Calculated properties

DFT (PBE) predicts that AlGaP2 (F-43m) has a unit cell volume of 1337 Å³ and a number of formula units Z of 16.
MACE-MPA-0 (machine-learned potential) gives Ca₂GaSbO₆ (P4/mmm, tetragonal) a unit cell volume of 123.5 Å³ and a number of formula units Z of 1.
DFT (PBEsol) gives Ta₅W₄Zn (P4/mmm, tetragonal) a unit cell volume (10 atoms) of 163.7 Å³ and a volume per atom of 16.37 Å³.
CHGNet 0.3.0+D3(BJ) (machine-learned potential) gives InAl₃PAs₃ (P3m1, trigonal) a unit cell volume of 184.9 Å³ and a number of atoms in the cell of 8.
rev-vdW-DF2 predicts that TaNbS₄ (P2/m, monoclinic) has a unit cell volume of 117.8 Å³ and a number of formula units Z of 1.
r2SCAN+rVV10 gives Ir₂AsO₅ (C2/m, monoclinic) a unit cell volume of 2016 Å³ and a number of atoms in the cell of 160.
PET-OMat-S (machine-learned potential) gives LaNbC₂ (R-3m, rhombohedral) a unit cell volume (hexagonal axes, Z = 3) of 177.6 Å³.
DFT (PBE) gives Ag₂As₂S₃TeSe₂ (Cm, monoclinic) a unit cell volume of 569.0 Å³, a number of formula units Z of 2 and a volume per atom of 28.45 Å³.